Computed values

Crystal & Symmetry & Case & Method & Result \\
\hline
Lu$_{2}$Co(SO$_{4}$)$_{2}$(TeO$_{3}$)$_{2}$ & P$\bar{1}$ & T = 600 K & r2SCAN+U & 50% thermal conductivity accumulation frequency 38 cm-1; 90% thermal conductivity accumulation frequency 183 cm-1 \\
C$_{9}$H$_{12}$N$_{2}$O$_{4}$ & P2$_{1}$ & - & hybrid DFT (HSE06) & computed E$_{g}$ (direct) 3.88 eV; computed E$_{gap}$ with SO coupling 3.80 eV \\
Ca$_{3}$Zn$_{8}$Ga$_{3}$ & Immm & - & DFT (r2SCAN) & Ca-3d N(E$_{F}$) per eV per Ca atom 0.54; Zn-3d N(E$_{F}$) per eV per Zn atom 0.007; Ga-4s N(E$_{F}$) per eV per Ga atom 0.050; Ga-4p N(E$_{F}$) per eV per Ga atom 0.33 \\
Au3Ag2Sn & R32 & on the lattice of Au3In2Sn & DFT (LDA) & DOS within ~0.2 eV of E$_{F}$ 0.368 states/eV per atom \\
NpCo$_{2}$ & R3m & - & DFT (r2SCAN) & ρλ product along the least favorable axis 45.3 ×10⁻¹⁶ Ω m² \\
HgZn$_{2}$Te$_{3}$ & Cm & Cm ordering & sX-LDA & computed bandgap 1.05 eV \\
K$_{3}$AuGe$_{4}$ & Pmmn & - & HSE06 + SOC & undoped Seebeck coefficient at 600 K 74 μV/K; undoped Seebeck coefficient at 900 K 90 μV/K \\
Fr2NaEuBr6 & Fm-3m & - & r2SCAN+rVV10 & cell volume per atom 36.5 Å³/atom \\
CaNi$_{2}$Sn & P6$_{3}$/mmc & - & DFT (r2SCAN) & bulk modulus 68 GPa \\
Ca2Au2AsP & P-6m2 & - & DFT (r2SCAN) & cell volume per atom 21.6 Å³/atom \\
Y$_{2}$PdGa & P2$_{1}$/m & - & DFT (r2SCAN) & elastic stiffness C11 118 GPa; elastic stiffness C12 64.5 GPa; elastic stiffness C13 57.4 GPa; elastic stiffness C22 110 GPa; elastic stiffness C23 74.4 GPa; elastic stiffness C33 75.9 GPa \\
MnFe14Al & Cmmm & - & DFT (r2SCAN) & total magnetic moment per atom 2.46 μB/atom \\